Simulation summary

Q: What does PET-OMat-S (machine-learned potential) give for the neutral Cl self-interstitial (Cl<sub>i</sub>) in ThCs<sub>2</sub>Cl<sub>6</sub> [P-3m1, no. 164] (vs. pure elements, 27 atoms/cell)?
A: The formation energy is 0.4 eV.

Task: estimate the r²SCAN result for CrYS<sub>3</sub> [Pnma, no. 62].
Answer: Neel temperature 148 K, mean field temperature 304 K, magnon bandwidth 68 meV and slowest magnon speed 7.3 km/s

Measurements on unstrained HfSe3 (P21/m) find a highest zone-centre phonon of 295 cm⁻¹ (298 K, Ag mode, Raman).
Q: What does r2SCAN+D3(BJ) give for HfSe3 [P21/m] (+2.25% shear strain between [100] and [010]) (remark: without LO-TO splitting)?
A: The highest zone-center phonon frequency is 294 cm-1.

Q: What does r²SCAN give for In<sub>2</sub>Pd<sub>9</sub>Mg [P4/mmm, no. 123]?
A: The formation energy is -0.5 eV/atom.

Task: estimate the r2SCAN+rVV10 shifted to the HSE06 gap result for ZnSrRbBr<sub>5</sub> [C2/c, no. 15].
Answer: onset of direct absorption at 1 per μm 5.16 eV, computed onset above band gap 0.08 eV, onset of direct absorption at 10 per μm 5.82 eV, direct absorption at 589 nm 0.00 per μm and efficiency of an ideal solar cell 0.5 μm thick by direct absorption 0.0 %

Task: estimate the HSE06 result for Nb2Co2SiGe [P-4m2] (+2.4% uniaxial strain along [001]).
Answer: mean transverse strain -0.606 %

Task: estimate the r²SCAN result for Ni3Ge2 [R-3m].
Answer: computed band gap 0.0 eV

Task: estimate the GFN1-xTB (tight binding) result for Al<sub>3</sub>InBP<sub>5</sub> [R3m, no. 160].
Answer: lowest optical phonon at the zone centre (negative if imaginary) 41.69 cm⁻¹